Computed values

| formula | symmetry | theory | result |
|---|---|---|---|
| monoclinic GaAlPtAg₃ | Pm, No. 6 | SevenNet-l3i5 (machine-learned potential) | G_Hill 16.73 GPa; E_VRH 47.46 GPa; largest normal-mode wavenumber at the simulation cell's Brillouin-zone center 312.5 cm-1; νH 0.418; polycrystalline longitudinal sound velocity 3.423 km s⁻¹; S-wave velocity of the polycrystalline material 1.284 km s⁻¹ |
| MoPd5 | Cmmm | MEAM (force field) | G_Hill 57.63 GPa; E_VRH 158.6 GPa; νH 0.376; polycrystalline longitudinal sound velocity 4.963 km s⁻¹; S-wave velocity of the polycrystalline material 2.214 km s⁻¹; Debye temperature from elastic constants 303.0 K |